Formula & Space group & Method & Result \\
\hline
hexagonal Sc$_4$InAl & P$\bar{6}$m2, no. 187 & LDA & volume of the conventional unit cell 124.5 Å³; number of formula units Z 1 \\
rutile HfO$_2$ & - & r2SCAN+rVV10 & volume of the conventional unit cell (Z = 2) 74.89 Å³ \\
orthorhombic Ac$_3$FeO$_6$ & Cmc2$_1$, no. 36 & r2SCAN+U & volume of the conventional unit cell (40 atoms) 699.6 Å³ \\
Ti2NbN3 & P-3m1 & GGA-PBEsol & volume of the conventional unit cell 58.19 Å³; number of formula units Z 1 \\
triclinic SnGe$_3$RuP$_4$ & P1, no. 1 & HSE & volume of the conventional unit cell (9 atoms) 169.7 Å³ \\
orthorhombic CsLiAc$_2$O$_4$ & Cmcm, no. 63 & r²SCAN & volume of the conventional unit cell (32 atoms) 621.1 Å³ \\
hexagonal BaCoO$_3$ & P6$_3$/mmc, no. 194 & r²SCAN & volume of the conventional unit cell 246.0 Å³; number of atoms in the cell 20 \\
hexagonal CaLa$_2$Ru$_2$ & P$\bar{6}$m2, no. 187 & GGA-PBE & volume of the conventional unit cell (Z = 1) 163.8 Å³ \\
Y4Ni2GaGe4 & C2/m & r²SCAN & volume of the conventional unit cell 425.5 Å³; number of atoms in the cell 22 \\
rhombohedral Li$_2$CdZnP$_2$ & R3m, no. 160 & r²SCAN & volume of the conventional unit cell (hexagonal axes, 18 atoms) 309.1 Å³ \\
hexagonal YInO$_3$ & P6$_3$/mmc, no. 194 & GGA-PBEsol & volume of the conventional unit cell (Z = 2) 140.0 Å³; volume per atom 14.00 Å³ \\
tetragonal CuHg$_2$AlSe$_4$ & I$\bar{4}$, no. 82 & HSE06+D3 & volume of the conventional unit cell 387.7 Å³; number of atoms in the cell 16 \\
InAlNSb & P3m1 & GGA-PBE & volume of the conventional unit cell 89.02 Å³; number of formula units Z 1 \\
rhombohedral SrPbCl$_4$ & R$\bar{3}$m, no. 166 & PET-MAD-S 1.6 (machine-learned potential) & volume of the conventional unit cell (hexagonal axes, Z = 3) 514.6 Å³ \\
Be2AlGaSi2N6 & P1 & r²SCAN & volume of the conventional unit cell 110.0 Å³; number of atoms in the cell 12 \\
tetragonal Ba$_2$ZrTiO$_6$ & P4/mmm, no. 123 & PET-OMat-S+D3(BJ) (machine-learned potential) & volume of the conventional unit cell 139.3 Å³; number of atoms in the cell 10; volume per atom 13.93 Å³ \\
trigonal ordered Sn$_{0.5}$Ge$_{0.25}$Si$_{0.25}$ & P3m1, no. 156 & LDA & volume of the conventional unit cell (8 atoms) 211.9 Å³ \\
rhombohedral Ag$_6$TcF$_{12}$ & R$\bar{3}$, no. 148 & r²SCAN & volume of the conventional unit cell (hexagonal axes) 856.1 Å³; number of formula units Z 3; volume per atom 15.02 Å³ \\
orthorhombic Ti$_5$Ru & Cmmm, no. 65 & HSE & volume of the conventional unit cell (12 atoms) 194.0 Å³; volume per atom 16.17 Å³ \\
TaMoCo5Pt & C2 & EAM (force field) & volume of the conventional unit cell 610.4 Å³; number of atoms in the cell 48 \\
rhombohedral Ba$_2$NBr & R$\bar{3}$m, no. 166 & GGA-PBE & volume of the conventional unit cell (hexagonal axes, 12 atoms) 359.6 Å³ \\
NiRh6Ga5 & Immm & r²SCAN & volume of the conventional unit cell (Z = 2) 319.9 Å³ \\
In & Fm-3m & r2SCAN+rVV10 & volume of the conventional unit cell 102.6 Å³; number of atoms in the cell 4; volume per atom 25.65 Å³ \\
fergusonite TbTaO4 & - & SevenNet-l3i5 (machine-learned potential) & volume of the conventional unit cell (24 atoms) 304.6 Å³ \\